First-principles data

Cu2ZnIn2Se3S2 (Cm) by SevenNet-0 (machine-learned potential) => formation enthalpy -0.5 eV per atom
I-42d AgAlSe2(110) on I-42d CdGeAs2(110) by r2SCAN+rVV10 with HSE06 band edges (remark: not checked against measurements) => valence band step from CdGeAs2 to AgAlSe2 -1.09 eV, conduction band step from CdGeAs2 to AgAlSe2 0.77 eV
orthorhombic perovskite TbCoO3 by r2SCAN+U => phonon cutoff frequency 691 cm-1, maximum ω_LO(Γ) 691 cm-1, average phonon frequency 375 cm-1, Debye characteristic temperature from the first moment of the phonon spectrum 720 K, largest gap in the vibrational density of states (VDOS) 47 cm-1, zero-point vibrational energy (ZPVE) 69.8 meV per atom
C26H24N2O4 (P-1) by r2SCAN+rVV10 => calculated direct band gap 3.90 eV